* Mg5SnO4(BO3)2 (P2/m), temperature: 300: Boltzmann equation in r2SCAN mean relative phonon linewidth at 300 K (r2SCAN) 1.3 %, relative coherence contribution to the lattice thermal conductivity at 300 K (BTE, r2SCAN) 4.00 %
* PbBi2ThSi3O12 (P213), temperature: 300: Boltzmann equation in r2SCAN mean relative phonon linewidth at 300 K (r2SCAN) 9.0 %